Computed values

At the r²SCAN+D4 level, Ba6Au3Sb2As (#71) shows a cell volume of 806.3 Å³ and a number of atoms in the cell of 24.
According to SevenNet-0 (machine-learned potential), Cu2HgO3 (#166) has a cell volume (hexagonal axes) of 214.7 Å³ and a number of formula units Z of 3.
At the DFT-r2SCAN level, Li5CuO4 (#2) shows a cell volume (Z = 1) of 87.94 Å³.
According to Stillinger-Weber (force field), Cd2Zn2TeSe3 (Fmm2) has a cell volume of 851.1 Å³ and a number of formula units Z of 4.
At the DFT-HSE06 level, FeInO3 (#160) shows a cell volume (hexagonal axes, Z = 3) of 176.1 Å³.
At the DFT-PBE level, Mg2HfSnO6 (I4/m) shows a cell volume of 246.1 Å³ and a number of formula units Z of 2.
According to DFT-PBEsol, GaAlN2 (R3m) has a cell volume (hexagonal axes) of 262.3 Å³, a number of formula units Z of 6 and a volume per atom of 10.93 Å³.
According to DFT-PBEsol, Sc6BC (#10) has a cell volume (Z = 1) of 157.7 Å³.
According to DFT (LDA), LaAgPb2 (#129) has a cell volume (8 atoms) of 206.5 Å³ and a volume per atom of 25.81 Å³.
At the SevenNet-l3i5 (machine-learned potential) level, AsPO4 (#63) shows a cell volume (Z = 4) of 339.1 Å³.
At the LAK level, NbMo (#65) shows a cell volume (Z = 2) of 69.86 Å³.
At the DFT-r2SCAN level, Li3SbS4 (#217) shows a cell volume (16 atoms) of 322.7 Å³ and a volume per atom of 20.17 Å³.
According to r²SCAN+SOC, BaZnIn3 (#107) has a cell volume (Z = 2) of 274.0 Å³ and a volume per atom of 27.40 Å³.
According to DFT-HSE06, SnCd3S2Se2 (#160) has a cell volume (hexagonal axes, 24 atoms) of 543.7 Å³.
At the DFT-PBEsol level, CaGaSiH (P3m1) shows a cell volume (4 atoms) of 65.93 Å³.
At the DFT-r2SCAN level, Ca2SnSiTe6 (#2) shows a cell volume of 2798 Å³ and a number of atoms in the cell of 80.